monoclinic rhodium iridium boride (Rh5IrB4) [C2/m] by DFT (r2SCAN) → interband part of Im ε(ω) at a photon energy of 3 eV 12, interband part of Im ε(ω) at a photon energy of 5 eV 10
cubic niobium nickel germanide (Nb6Ni16Ge7) [Fm-3m] by DFT (r2SCAN) → interband part of Im ε(ω) at a photon energy of 3 eV 16, interband part of Im ε(ω) at a photon energy of 5 eV 8.6
trigonal lithium copper selenide (LiCu2Se2) [P-3m1] by DFT (r2SCAN) → interband part of Im ε(ω) at a photon energy of 0.5 eV 30, interband part of Im ε(ω) at a photon energy of 0.75 eV 15, interband part of Im ε(ω) at a photon energy of 1 eV 9.0, interband part of Im ε(ω) at a photon energy of 1.25 eV 4.2, interband part of Im ε(ω) at a photon energy of 1.5 eV 2.2, interband part of Im ε(ω) at a photon energy of 2 eV 1.2
GeP2 [Pa-3] by DFT (r2SCAN) → interband part of Im ε(ω) at a photon energy of 3 eV 23, interband part of Im ε(ω) at a photon energy of 5 eV 16